DFT results

- BaZn3Ge2 [C2/m]: r²SCAN per-atom electron population of the occupied Ba(5p) states 6.0, occupied Ba 5p band centre relative to EF -13.96 eV, per-atom electron population of the occupied Zn(3d) states 10, occupied Zn 3d band centre relative to EF -7.86 eV, per-atom electron population of the occupied Ge(4s) states 1.7, occupied Ge 4s band centre relative to EF -8.71 eV
- C8H11Cl3CuN4O3 [P-1]: r2SCAN+rVV10 per-atom electron population of the occupied Cu(3d) states 9.3, occupied Cu 3d band centre relative to the VBM -2.02 eV, per-atom electron population of the occupied C(2p) states 2.3, occupied C 2p band centre relative to the VBM -5.86 eV, per-atom electron population of the occupied O(2p) states 4.8, occupied O 2p band centre relative to the VBM -3.74 eV